First-principles data

V6CrGe (Pm-3) by DFT-PBEsol → unit cell volume (8 atoms) 102.0 Å³
GaAlO3 (Cm) by MACE-MPA-0 (machine-learned potential) → unit cell volume (Z = 4) 205.7 Å³
monoclinic C4H14F2CoN2O6 (#14) by DFT-PBEsol → unit cell volume 473.2 Å³, number of formula units Z 2
Hf9TiSnO21 (P-1) by DFT-r2SCAN → unit cell volume (Z = 2) 752.6 Å³
tetragonal SrTa2O6 (strontium metatantalate) (#123) by DFT-PBE → unit cell volume 126.0 Å³, number of formula units Z 1
rhombohedral SnPd3Sr2 (#166) by DFT-r2SCAN → unit cell volume (hexagonal axes, Z = 3) 396.0 Å³
tetragonal InMg3N3 (#123) by HISS → unit cell volume 87.36 Å³, number of atoms in the cell 7
hexagonal ZnAg4Sr (#187) by optB88-vdW → unit cell volume 129.9 Å³, number of formula units Z 1